brucite magnesium dihydroxide [P-3m1, trigonal]; r2SCAN+rVV10 (remark: the highest of several in any direction); zone-center LO phonon frequency 3844 1/cm